DFT results

trigonal C₆Si₅Sn (space group P3m1) by r2SCAN+SOC → unit cell volume (12 atoms) 134.8 Å³, volume per atom 11.23 Å³
monoclinic CGe₃PbSi₂Sn (space group Cm) by DFT-LDA → volume of the conventional unit cell (Z = 2) 335.0 Å³, volume per atom 20.94 Å³
cubic La₂MgY (space group Fm3̄m) by HSE → unit cell volume (Z = 4) 538.9 Å³, volume per atom 33.68 Å³
cubic CuGePd₂ (space group Fm3̄m) by GGA-PBEsol → cell volume (16 atoms) 218.8 Å³
trigonal CuIn₂NiPd (space group P3m1) by MACE-MPA-0 (machine-learned potential) → unit cell volume (5 atoms) 87.54 Å³
hexagonal Se₂TlY (space group P6₃/mmc) by GGA-PBEsol → volume of the unit cell (Z = 2) 222.1 Å³
tetragonal indium(III) arsenide (space group I4̄m2) by GGA-PBEsol → unit cell volume (Z = 2) 88.67 Å³, volume per atom 22.17 Å³
orthorhombic copper(II) selenate (space group Cmcm) by MACE-MPA-0 (machine-learned potential) → cell volume (Z = 4) 311.8 Å³, volume per atom 12.99 Å³
orthorhombic PdSe2 (space group Pbca) by r²SCAN → cell volume V (12 atoms) 277.0 Å³
PbSr3F8 (space group C2/m) by GGA-PBEsol → cell volume (24 atoms) 390.0 Å³
monoclinic HfN₄Na₂Np (space group P2/m) by r²SCAN → unit cell volume (Z = 1) 108.4 Å³
Mg4B6O13 (space group I-43m) by HSE → unit cell volume 417.2 Å³, number of atoms in the cell 46, volume per atom 9.070 Å³
tetragonal O₉Sr₃Ti₂Zr (space group P4/mmm) by rigid-ion Morse (force field) → unit-cell volume 194.1 Å³, number of atoms in the cell 15
hexagonal B₂CaPt₆ (space group P6/mmm) by r²SCAN → unit-cell volume (9 atoms) 146.9 Å³
tetragonal indium(III) nitride (space group P4₂/mnm) by r²SCAN → unit-cell volume (8 atoms) 130.8 Å³
RbAg2CuSe2 (space group Pnnm) by r2SCAN+rVV10 → conventional cell volume 305.0 Å³, number of atoms in the cell 12
half-Heusler FeSbTa by PBE+U → volume of the conventional unit cell (12 atoms) 207.8 Å³
hexagonal I₃InMn (space group P6̄c2) by r2SCAN+U+rVV10 → cell volume 373.4 Å³, number of atoms in the cell 10
NaCuFe2S4 (space group P21/m) by r²SCAN → volume of the conventional unit cell 332.2 Å³, number of formula units Z 2
TiGeO4 (space group Cmcm) by r²SCAN → volume of the conventional unit cell (24 atoms) 278.4 Å³
tetragonal GeSb₄SiZn₂ (space group I4̄2m) by r²SCAN → conventional cell volume 447.3 Å³, number of formula units Z 2
cubic Cl₆Cs₂LiSc (space group Fm3̄m) by PBE0 → cell volume V (40 atoms) 1102 Å³
trigonal C₅Sn₄Ti (space group P3m1) by r2SCAN+rVV10 → volume of the unit cell (Z = 1) 154.5 Å³
tetragonal CrMn₂Rh₁₂W (space group I4/mmm) by r²SCAN → unit cell volume 442.7 Å³, number of atoms in the cell 32
Mg2SnGeO6 (space group C2/m) by r2SCAN+D3(BJ) → conventional cell volume 197.5 Å³, number of atoms in the cell 20
HgZnSn2Sb4 (space group I-4) by r2SCAN+D3(BJ)-ATM → unit cell volume 524.1 Å³, number of formula units Z 2
cubic Hf₃NbRh₁₂ (space group Im3̄m) by PET-MAD-S 1.6 (machine-learned potential) → unit-cell volume 475.6 Å³, number of formula units Z 2
rhombohedral Ca₂CdO₆Te (space group R3) by SevenNet-l3i5+D3(BJ) (machine-learned potential) → conventional cell volume (hexagonal axes, 30 atoms) 402.8 Å³
AuZnI3 (space group C2/m) by r2SCAN+rVV10 (remark: doubtful: the cell's symmetry or starting geometry may have kept it from a lower structure) → volume of the conventional unit cell 709.0 Å³, number of atoms in the cell 20
rhombohedral IrPd₃Yb₂ (space group R3̄m) by r2SCAN-L → cell volume V (hexagonal axes, Z = 3) 326.4 Å³
tetragonal Cu₂ScSn₂ (space group I4/mmm) by r²SCAN → cell volume (10 atoms) 193.6 Å³
orthorhombic lithium tetrabromopalladate (space group Cmce) by r2SCAN+rVV10 → unit-cell volume (Z = 4) 641.5 Å³